Computed values

## ZrMoN$_{2}$ (P$\bar{3}$m1)
MACE-MPA-0 (machine-learned potential) results
cell volume (4 atoms): 45.61 Å³
volume per atom: 11.40 Å³

## Li$_{3}$Hg$_{2}$In$_{3}$Se$_{8}$ (P$\bar{4}$)
PET-OMat-S (machine-learned potential) results
unit cell volume (16 atoms): 447.7 Å³

## PtCo$_{3}$SiS$_{2}$ (R$\bar{3}$m)
PBEsol results
conventional cell volume (hexagonal axes, 21 atoms): 274.0 Å³

## YSc$_{4}$N$_{5}$ (C2/m)
MACE-MPA-0 (machine-learned potential) results
cell volume: 244.6 Å³
number of atoms in the cell: 20

## HfZrCuSi4 (Cmcm)
PBEsol results
conventional cell volume (Z = 4): 431.6 Å³

## EuNbO4 (C2/c)
r2SCAN results
conventional cell volume (Z = 4): 306.7 Å³
volume per atom: 12.78 Å³

## ordered CdGe$_{0.5}$Si$_{0.5}$As$_{2}$ (I$\bar{4}$2m)
HSE06 results
volume of the conventional unit cell: 395.6 Å³
number of atoms in the cell: 16

## LiMn$_{5}$I$_{12}$ (C2/m)
r2SCAN+U+rVV10 results
unit cell volume (Z = 2): 1204 Å³

## Cu8Ge (I4/mmm)
PBEsol results
unit-cell volume (Z = 2): 210.6 Å³
volume per atom: 11.70 Å³

## Ag$_{5}$Cl$_{7}$ (P$\bar{1}$)
r2SCAN+rVV10 results
unit cell volume: 258.6 Å³
number of formula units Z: 1
volume per atom: 21.55 Å³

## Sc2SiBr2 (C2/m)
rev-vdW-DF2 results
unit cell volume (10 atoms): 241.3 Å³

## Sn$_{3}$S$_{2}$Te (P$\bar{3}$m1)
PBEsol results
cell volume V: 155.6 Å³
number of atoms in the cell: 6
volume per atom: 25.94 Å³

## Nb$_{7}$Fe$_{6}$ (R$\bar{3}$m)
MEAM (force field) results
unit cell volume (hexagonal axes): 584.1 Å³
number of atoms in the cell: 39

## NaMg4(AsO4)3 (I-42d)
r2SCAN+rVV10 results
volume of the unit cell (80 atoms): 880.0 Å³

## SnGe$_{2}$Si$_{5}$ (I$\bar{4}$2m)
PET-OMAD-S (machine-learned potential) results
unit-cell volume: 354.5 Å³
number of formula units Z: 2

## Li$_{2}$SiO$_{3}$ (Cmc2$_{1}$)
r2SCAN results
unit cell volume (Z = 4): 233.0 Å³

## Sn$_{3}$GeSi$_{2}$ (I$\bar{4}$m2)
LDA results
unit cell volume (12 atoms): 326.0 Å³
volume per atom: 27.17 Å³

## beta-Sn-type InSb
PBE results
cell volume (Z = 2): 115.4 Å³

## TaSi4C5 (R3m)
GFN1-xTB (tight binding) results
volume of the unit cell (hexagonal axes): 354.0 Å³
number of formula units Z: 3
volume per atom: 11.80 Å³

## SrMgBeN2 (I4mm)
SCAN+rVV10 results
cell volume V: 145.0 Å³
number of formula units Z: 2
volume per atom: 14.50 Å³

## InAlN2 (Pmn21)
r2SCAN results
volume of the conventional unit cell: 102.0 Å³
number of formula units Z: 2
volume per atom: 12.75 Å³

## Cr$_{4}$RuIr (F$\bar{4}$3m)
r2SCAN results
unit cell volume (24 atoms): 290.4 Å³

## Ga$_{5}$PAs$_{4}$ (Cm)
GFN1-xTB (tight binding) results
unit cell volume: 473.7 Å³
number of formula units Z: 2

## Ni$_{3}$Al$_{4}$ (R$\bar{3}$m)
r2SCAN results
unit cell volume (hexagonal axes): 300.8 Å³
number of formula units Z: 3
volume per atom: 14.32 Å³

## ordered LuSe$_{0.8}$S$_{0.2}$ (I4/mmm)
r2SCAN results
cell volume: 432.2 Å³
number of atoms in the cell: 20
volume per atom: 21.61 Å³

## chalcopyrite CuInSe$_{2}$ (I$\bar{4}$2d)
MS0 results
volume of the conventional unit cell: 391.5 Å³
number of atoms in the cell: 16
volume per atom: 24.47 Å³

## Cs$_{2}$TcI$_{5}$Br (I4mm)
r2SCAN+rVV10 results
cell volume (Z = 2): 719.3 Å³

## Hf6Sn2As (P-62m)
r2SCAN results
cell volume: 188.7 Å³
number of formula units Z: 1

## YB$_{3}$O$_{6}$ (Pca2$_{1}$)
r2SCAN results
conventional cell volume: 338.0 Å³
number of formula units Z: 4
volume per atom: 8.450 Å³

## Pd$_{2}$Ge (I4/mmm)
r2SCAN results
unit-cell volume (Z = 2): 98.66 Å³

## CdSe (Fm$\bar{3}$m)
HSE03 results
volume of the unit cell: 184.5 Å³
number of atoms in the cell: 8

## ScAu$_{4}$ (I4/m)
r2SCAN results
cell volume (Z = 2): 177.1 Å³